Na10SrSn12 (I-43m) by r2SCAN → mean Bader effective charge QB of Na 0.81 e, mean Bader effective charge QB of Sr 1.28 e, mean Bader effective charge QB of Sn -0.78 e
junction between InGaAs (In content 56.25%) and In0.75Al0.25As0.875P0.125 (substrate: In0.625Al0.375As(001)) by HSE06 with spin–orbit coupling → band offset CBM(In0.75Al0.25As0.875P0.125) − CBM(In0.5625Ga0.4375As) 0.267 eV, band offset VBM(In0.5625Ga0.4375As) − VBM(In0.75Al0.25As0.875P0.125) 0.176 eV, calculated band gap Eg of In0.5625Ga0.4375As 0.540 eV, calculated band gap Eg of In0.75Al0.25As0.875P0.125 0.983 eV
V6Cr2Mo3In (Immm), at 9 GPa by HSE06 → volume per atom 13.3 Å3/atom
NiO9S3 (Cc) by r2SCAN+U → bulk modulus B0 30 GPa